Computed values

Calculations on Ca2YPt4Ga3 [P-4m2] with r²SCAN yield an intraband plasma frequency of 3.21 eV, an RMS Fermi velocity of 4.21 ×10⁵ m/s, a product of resistivity and mean free path of 21.4 ×10⁻¹⁶ Ω m², a lowest Drude plasma frequency of 2.90 eV, an ω_p,max of 3.35 eV and a ρλ product along the best axis of 18.6 ×10⁻¹⁶ Ω m². With r²SCAN+rVV10, we obtain for Zr2GeSiTe2 [P-4m2] an intraband plasma frequency of 3.27 eV, an RMS Fermi velocity of 7.04 ×10⁵ m/s, a product of resistivity and mean free path of 34.3 ×10⁻¹⁶ Ω m², a lowest Drude plasma frequency of 1.32 eV, an ω_p,max of 3.90 eV and a ρλ product along the best axis of 24.9 ×10⁻¹⁶ Ω m². With r²SCAN, we obtain for YMg11Zn [C2/m, monoclinic] an intraband plasma frequency of 4.58 eV, an RMS Fermi velocity of 7.22 ×10⁵ m/s, a product of resistivity and mean free path of 18.1 ×10⁻¹⁶ Ω m², a lowest Drude plasma frequency of 4.04 eV, an ω_p,max of 5.43 eV and a ρλ product along the best axis of 13.4 ×10⁻¹⁶ Ω m². Calculations on NbPdCu4 [F-43m, cubic] with r²SCAN yield an intraband plasma frequency of 3.89 eV, an RMS Fermi velocity of 3.19 ×10⁵ m/s and a product of resistivity and mean free path of 10.7 ×10⁻¹⁶ Ω m². Calculations on ScVSi [Pnma] with r²SCAN yield an intraband plasma frequency of 0.28 eV, an RMS Fermi velocity of 1.31 ×10⁵ m/s, a product of resistivity and mean free path of 862 ×10⁻¹⁶ Ω m², a lowest Drude plasma frequency of 0.27 eV, an ω_p,max of 0.31 eV and a ρλ product along the best axis of 755 ×10⁻¹⁶ Ω m². Calculations on LaNiPdAs2 [P4/nmm, tetragonal] with r²SCAN yield an intraband plasma frequency of 3.66 eV, an RMS Fermi velocity of 5.19 ×10⁵ m/s, a product of resistivity and mean free path of 20.1 ×10⁻¹⁶ Ω m², a lowest Drude plasma frequency of 2.79 eV, an ω_p,max of 4.03 eV and a ρλ product along the best axis of 16.1 ×10⁻¹⁶ Ω m². Calculations on CrPdPt4 [Pmmm] with r²SCAN yield an intraband plasma frequency of 3.97 eV, an RMS Fermi velocity of 2.64 ×10⁵ m/s, a product of resistivity and mean free path of 9.88 ×10⁻¹⁶ Ω m², a lowest Drude plasma frequency of 3.39 eV, an ω_p,max of 4.50 eV and a ρλ product along the best axis of 8.49 ×10⁻¹⁶ Ω m². With r²SCAN, we obtain for Nb3CoAl3Si2 [P-62m, hexagonal] an intraband plasma frequency of 2.73 eV, an RMS Fermi velocity of 3.43 ×10⁵ m/s, a product of resistivity and mean free path of 23.5 ×10⁻¹⁶ Ω m², a lowest Drude plasma frequency of 2.41 eV, an ω_p,max of 3.28 eV and a ρλ product along the best axis of 15.6 ×10⁻¹⁶ Ω m².